| formula | symmetry | system | functional | remark | result | experiment |
|---|---|---|---|---|---|---|
| zirconium aluminum carbide Zr$_{4}$AlC$_{3}$ | P6$_{3}$/mmc | - | r2SCAN | - | magnetization M 0.00 μB/atom | - |
| S | Cc | - | HSE06 | - | theoretical bandgap 2.91 eV | S (native sulfur, Fddd): band gap = 2.6 eV (approximate) |
| indium gallium arsenide In$_{3}$GaAs$_{4}$ | I4/mmm | (001) in-plane biaxial strain of +1.6%, no out-of-plane cell relaxation | BEEF-vdW | - | DOS near E$_{F}$ (about ±0.2 eV) 0.592 states/eV per atom | - |
| Nb-W-Ta compound Nb$_{2}$WTa$_{5}$ | Imm2 | - | r2SCAN | - | unit-cell parameter a 3.279 angstrom; b lattice parameter 4.629 angstrom; cell parameter along the c axis 18.68 angstrom; crystal density 14.93 g cm⁻³; average nearest-neighbor distance 2.818 angstrom | - |
| ZrCoBe | Pnma | - | r2SCAN | - | volume 13.5 Å^3/atom | - |
| cesium zinc telluride Cs$_{2}$Zn$_{3}$Te$_{4}$ | Ibam | - | Meep, on r²SCAN with the gap of HSE06 | - | extinction ratio of the wire grid at 248 nm 44.2 dB; transmittance of the wire-grid polariser at a wavelength of 248 nm 42 % | - |
| monoclinic HfO$_{2}$ | - | diffusion of interstitial potassium, 1+ charge state | r2SCAN | this method missed its lab check | diffusion barrier along [0 1 0] 2.23 eV | - |
| magnesium cadmium mercury telluride MgCd$_{3}$Hg$_{2}$Te$_{6}$ | P3m1 | - | r2SCAN | - | min. optical phonon freq. at Γ (imag. as negative) 16.40 cm^-1 | - |